{"compound": "Ni5In", "space_group": "C2/m", "method": "PET-OMat-S (machine-learned potential)", "unit-cell volume [Å³]": 146.9, "number of atoms in the cell": 12}
{"compound": "orthorhombic RbBa3O2", "space_group": "Cmcm", "method": "r²SCAN", "unit-cell volume [Å³]": 1288, "number of formula units Z": 4, "volume per atom [Å³]": 53.68}
{"compound": "orthorhombic TaMo3", "space_group": "Immm", "method": "GGA-PBEsol", "unit-cell volume [Å³]": 126.3, "number of formula units Z": 2}
{"compound": "tetragonal TiAgIn2", "space_group": "P4/mmm", "method": "r²SCAN", "unit-cell volume [Å³]": 77.84, "number of formula units Z": 1}